| crystal | symmetry | method | result |
|---|---|---|---|
| zinc nickel platinum oxide ZnNiPt₂O₆ | Cmmm | r2SCAN+U | heat capacity at constant volume (50 K) 24 J/(mol K); heat capacity at constant volume (100 K) 67 J/(mol K); heat capacity at constant volume (200 K) 135 J/(mol K); heat capacity at constant volume (298 K) 179 J/(mol K); heat capacity at constant volume (600 K) 227 J/(mol K); heat capacity at constant volume (1000 K) 241 J/(mol K) |
| cubic perovskite CaNbO₃ | Pm3̄m | PBEsol+DMFT | electronic specific heat coefficient 3.955 mJ/(mol K²) |